Calculated properties

Ba2Ta2O7 (Immm, no. 71) was studied in G₀W₀@r²SCAN (with r²SCAN's spin-orbit coupling added), where its calculated least direct gap by G0W0 with spin-orbit coupling equals 4.37 eV and its calculated excess of the least direct gap over the band gap by G0W0 with spin-orbit coupling equals 0.28 eV. Within G₀W₀@r²SCAN (with r²SCAN's spin-orbit coupling added), CsLi3MgTe3 (Cmme, no. 67) is found to have a calculated least direct gap by G0W0 with spin-orbit coupling of 3.65 eV and a calculated excess of the least direct gap over the band gap by G0W0 with spin-orbit coupling of 0.00 eV.